Computed values

Q: What does r²SCAN+rVV10 give for LiMgGaAs2 [Fdd2]?
A: The formation energy is -0.63 eV per atom.

Task: estimate the PBE+D3(BJ) result for an isolated sheet of Ga2SeS [R3m] (2 layers thick).
Answer: cleavage energy 0.31 J/m²